V11ReSi4 (space group P-42m) by r²SCAN -> heat of formation -0.55 eV per atom
MnZn3Te4 (space group P-42m) by WC (remark: doubtful: it includes the strain energy of another functional's geometry) -> heat of formation -0.26 eV per atom
tetragonal LaAu5F8 (space group I-4m2) by HSE06 -> heat of formation -1.57 eV per atom
triclinic C10H8Cl4CuN2 (space group P-1) by r2SCAN+rVV10 -> heat of formation -0.14 eV per atom